Sr2MgZn3Sn4 (space group P-4m2); r2SCAN; per-atom electron population of the occupied Zn(3d) states: 10; occupied Zn 3d band centre relative to EF: -7.85 eV; per-atom electron population of the occupied Sn(5s) states: 1.7; occupied Sn 5s band centre relative to EF: -7.57 eV; per-atom electron population of the occupied Sn(5p) states: 3.8; occupied Sn 5p band centre relative to EF: -2.67 eV
HfTiPdAg (space group P4mm); r2SCAN; per-atom electron population of the occupied Hf(5d) states: 3.1; occupied Hf 5d band centre relative to EF: -1.89 eV; per-atom electron population of the occupied Ti(3d) states: 2.9; occupied Ti 3d band centre relative to EF: -1.16 eV; per-atom electron population of the occupied Pd(4d) states: 9.3; occupied Pd 4d band centre relative to EF: -3.35 eV
CoIrGa2 (space group Fm-3m); r2SCAN; per-atom electron population of the occupied Ga(4p) states: 2.3; occupied Ga 4p band centre relative to EF: -4.86 eV
V4Zn2CN (space group P-3m1); r2SCAN; per-atom electron population of the occupied V(3d) states: 3.9; occupied V 3d band centre relative to EF: -2.46 eV; per-atom electron population of the occupied Zn(3d) states: 9.9; occupied Zn 3d band centre relative to EF: -7.11 eV; per-atom electron population of the occupied C(2p) states: 3.3; occupied C 2p band centre relative to EF: -4.64 eV